Computed values

| crystal | space group | method | result |
|---|---|---|---|
| intermetallic Hf2Co7 | Fmmm | r²SCAN | Drude plasma frequency 3.32 eV; rms Fermi velocity ⟨v_F²⟩^(1/2) 2.44 ×10⁵ m/s; bulk resistivity × electron mean free path 13.8 ×10⁻¹⁶ Ω m²; min. plasma freq. 2.46 eV; largest intraband plasma frequency 3.80 eV; product of bulk resistivity and mean free path (ρ0λ) along the optimal axis 11.5 ×10⁻¹⁶ Ω m² |
| Mn2CoPtN (manganese cobalt platinum nitride) | P4/mmm | r²SCAN | CIE L* 77; CIE 1976 a* coordinate 0.00; b* value 1; CIELAB chroma C* 1 |